DFT results

formula	space group	functional	result
LuNiOsSi₂	I4̄m2	r2SCAN meta-GGA	mean Bader basin volume (Lu) 13.9 Å³; mean Bader basin volume (Ni) 13.0 Å³; mean Bader basin volume (Os) 22.7 Å³; mean Bader basin volume (Si) 13.3 Å³
ThMgZn	P6̄2m	r2SCAN meta-GGA	mean Bader basin volume (Th) 29.3 Å³; mean Bader basin volume (Mg) 8.4 Å³; mean Bader basin volume (Zn) 33.5 Å³